Calculated properties

Compound; Space group; Theory; Remark; Result
Cu2SnBi; P-6m2, No. 187; PBEsol; -; "unit cell volume 78.65 Å³; number of formula units Z 1"
Pb2ZrTiO6; P4mm, No. 99; r2SCAN; -; "unit cell volume 135.8 Å³; number of atoms in the cell 10"
MgScAlO4; R3m, No. 160; r2SCAN; -; "conventional cell volume (hexagonal axes) 225.8 Å³; number of atoms in the cell 21"
Li2SrO2; P-3m1, No. 164; MACE-MPA-0 (machine-learned potential); -; "volume of the unit cell 61.59 Å³; number of atoms in the cell 5"
Co3Ni2AgIn2; R3m, No. 160; r2SCAN; -; "unit-cell volume (hexagonal axes) 340.9 Å³; number of atoms in the cell 24"
Ca2Lu2Si2O; I4/mmm, No. 139; r2SCAN; -; conventional cell volume (Z = 2) 311.5 Å³
W2Ru6SiGe3; I4mm, No. 107; PBEsol; -; "volume of the conventional unit cell 325.5 Å³; number of formula units Z 2; volume per atom 13.56 Å³"
TaTiGe2; P2/m, No. 10; r2SCAN; -; "unit cell volume (Z = 1) 65.23 Å³; volume per atom 16.31 Å³"
WMo3N2; Imm2, No. 44; PET-MAD-S 1.6 (machine-learned potential); -; cell volume (12 atoms) 145.7 Å³
Na2Li16Sb; P-3m1, No. 164; r2SCAN; -; "cell volume V (Z = 1) 416.1 Å³; volume per atom 21.90 Å³"
Li2O; Pnma, No. 62; rigid-ion Morse (force field); -; "volume of the unit cell 93.15 Å³; number of atoms in the cell 12"
YPdIn2; Cmcm; r2SCAN; -; unit cell volume (16 atoms) 352.2 Å³
LiAl2PN4; Pmn2_1, No. 31; r2SCAN; -; unit cell volume (Z = 2) 158.1 Å³
PbSnSTe; Cm, No. 8; PET-OMat-S (machine-learned potential); -; "volume of the conventional unit cell 488.4 Å³; number of atoms in the cell 16"
MgBNi3; Pm-3m, No. 221; PBEsol; -; "unit cell volume (5 atoms) 55.79 Å³; volume per atom 11.16 Å³"
Sr2Se3S3; P1, No. 1; PBEsol; -; cell volume (8 atoms) 203.4 Å³
Li2SiO3; Cmc2_1, No. 36; BEEF-vdW; -; "cell volume V 242.9 Å³; number of formula units Z 4"
NbMoH4; P4/mmm, No. 123; r2SCAN; -; "volume of the unit cell 44.58 Å³; number of formula units Z 1; volume per atom 7.430 Å³"
Co3NiAl4; R3; PBE; -; "volume of the conventional unit cell (hexagonal axes, 24 atoms) 292.3 Å³; volume per atom 12.18 Å³"
10H-ZnS; -; SevenNet-l3i5 (machine-learned potential); -; "volume of the conventional unit cell 404.9 Å³; number of formula units Z 10"
Ti16Ru15Ag; Fm-3m, No. 225; r2SCAN; -; "cell volume V 1862 Å³; number of formula units Z 4"
In2AsSb; P3m1, No. 156; CHGNet 0.3.0 (machine-learned potential); -; "unit cell volume 131.0 Å³; number of atoms in the cell 4; volume per atom 32.75 Å³"
ScMn2Zn4; I4/mmm, No. 139; HISS; not the ground state; "unit-cell volume 232.7 Å³; number of atoms in the cell 14"
ε-FeSi; -; PBE; -; "cell volume V (8 atoms) 88.00 Å³; volume per atom 11.00 Å³"